Computed values

## F2 Ge1 N2 Sr2 (P3̄m1, #164)
PET-MAD-S 1.6 (machine-learned potential) results
remark: without LO-TO splitting
top optical phonon: 1030 cm⁻¹

## Pb2(SO4)F2 (C2/c)
r²SCAN results
remark: without LO-TO splitting
top optical phonon: 1130 cm⁻¹

## W2MoTe6 (P3m1)
r2SCAN+rVV10 results
remark: without LO-TO splitting
top optical phonon: 293 cm⁻¹

## VTiSiC3 (P3m1)
r²SCAN results
remark: without LO-TO splitting
top optical phonon: 791 cm⁻¹

## Bi1 Ni2 O6 Y1 (R3, #146)
r2SCAN+U results
remark: without LO-TO splitting
top optical phonon: 600 cm⁻¹

## O1 Se3 Sr4 (P4/mmm, #123)
r2SCAN+D3(BJ) results
remark: without LO-TO splitting
top optical phonon: 313 cm⁻¹

## CdZn2Se3 (P3m1)
LDA results
remark: without LO-TO splitting
top optical phonon: 237 cm⁻¹

## Ga3AlN3As (P3m1)
r²SCAN results
remark: without LO-TO splitting
top optical phonon: 725 cm⁻¹